Computed values

Zn3TeO6 (Ia-3) was studied in r²SCAN, where its cell volume V (80 atoms) equals 888.0 Å³.
Within r²SCAN, cubic Ca₄MgCu (F4̄3m) is found to have a unit-cell volume of 3092 Å³ and a number of atoms in the cell of 96.
Within r2SCAN+SOC, cubic Laves phase LaAl₂ (Fd3̄m) is found to have a cell volume V (24 atoms) of 537.6 Å³.
tetragonal Mo₂RhCo (I4/mmm) was studied in r2SCAN+rVV10, where its conventional cell volume equals 108.1 Å³ and its number of atoms in the cell equals 8.
tetragonal Zr₂OsPtSb₂ (I4̄2d) was studied in r²SCAN, where its volume of the unit cell equals 514.1 Å³, its number of atoms in the cell equals 24 and its volume per atom equals 21.42 Å³.
tetragonal VMnRu₂ (P4/mmm) was studied in r²SCAN, where its cell volume (Z = 1) equals 53.53 Å³.
Within r2SCAN+rVV10, orthorhombic Ba₄La(BO₃)₃Te (C222₁) is found to have a cell volume of 1232 Å³ and a number of formula units Z of 4.
Within r2SCAN+rVV10, orthorhombic Ca₃UN₄ (Cmmm) is found to have a cell volume of 234.4 Å³ and a number of atoms in the cell of 16.
Within GGA-PBEsol, orthorhombic PdNi₂AgCu₂ (Cmmm) is found to have a unit cell volume (Z = 2) of 175.4 Å³.
Within HSEsol, orthorhombic Pd₄Au (Immm) is found to have a cell volume of 149.4 Å³ and a number of atoms in the cell of 10.
Within r²SCAN, orthorhombic BaAl₂S₄ (Fddd) is found to have a unit cell volume (224 atoms) of 5719 Å³.
monoclinic LaY₄As₅ (C2/m) was studied in r2SCAN+rVV10, where its volume of the unit cell (20 atoms) equals 508.6 Å³ and its volume per atom equals 25.43 Å³.
tetragonal UAs₂ (P4/nmm) was studied in r²SCAN, where its conventional cell volume equals 131.5 Å³, its number of formula units Z equals 2 and its volume per atom equals 21.91 Å³.
Within PET-OMat-S+D3(BJ) (machine-learned potential), Ag4WO4 (I4/mmm) is found to have a cell volume of 255.5 Å³, a number of atoms in the cell of 18 and a volume per atom of 14.20 Å³.
Within r²SCAN, Sc2MnAl3 (R-3m) is found to have a unit-cell volume (hexagonal axes, 18 atoms) of 319.0 Å³.
Within GGA-PBE, AlPO4 (Cc) is found to have a cell volume of 389.3 Å³ and a number of atoms in the cell of 24.
tetragonal ScSn₂BiO₆ (P4/mmm) was studied in DFT-LDA, where its volume of the unit cell (10 atoms) equals 137.4 Å³.
Within r²SCAN, monoclinic Ta₄Nb₄Cr₁₂CoNi₃ (C2/m) (remark: doubtful: the cells may be in different spin or electronic states, so their differences needn't come from the stated change) is found to have a unit cell volume (Z = 2) of 642.2 Å³.
monoclinic Mn(O₂)(OH)₂·4H₂O (C2/c) was studied in r2SCAN+U+rVV10, where its unit cell volume equals 622.4 Å³, its number of atoms in the cell equals 76 and its volume per atom equals 8.190 Å³.
Within PBE+D3(BJ), BiSbSeTe2 (R3m) is found to have a volume of the unit cell (hexagonal axes, 15 atoms) of 460.5 Å³.
trigonal PbMo₅Ge₆ (P3m1) was studied in GGA-PBE, where its unit cell volume (12 atoms) equals 245.5 Å³.
Within r²SCAN, orthorhombic VWCN (Amm2) is found to have a cell volume V of 152.9 Å³ and a number of formula units Z of 4.
Within PET-OMAD-S (machine-learned potential), HgS (P63mc) is found to have a unit cell volume (Z = 6) of 303.9 Å³ and a volume per atom of 25.32 Å³.
trigonal GeSi₂ (P3̄m1) was studied in GFN1-xTB (tight binding), where its volume of the conventional unit cell equals 136.7 Å³ and its number of formula units Z equals 2.